PBE+U gives Gd2IrGe3 [P63/mmc] a magnetic moment per formula unit of 0.00 μB.
HSE06 predicts that tetragonal Rb2ZnCrF6 [P4/mmm, no. 123] has a magnetic moment per formula unit of 0.00 μB.